[r²SCAN] tetragonal Mg2Pt [I4/mcm, no. 140]: unit-cell volume = 225.6 Å³, number of formula units Z = 4